Simulation summary

YAuSnSeS2 (Cmcm)
functional: r²SCAN+rVV10
density: 6.11 g/cm³

amorphous Si0.74Ta0.19Y0.07O1.05N0.67
functional: a learned potential
density: 3.993 g/cm³
number density: 74.723 atoms/nm³
mean coordination of the cations: 4.360

amorphous Ni56Ir28P16
functional: r²SCAN
remark: a learned potential made the glass
density: 12.6 g/cm³

Hf4C3F2 (#164)
functional: r²SCAN
density: 10.96 g/cm³
cohesive energy: 7.38 eV/atom
states at Fermi level: 0.148 per eV per atom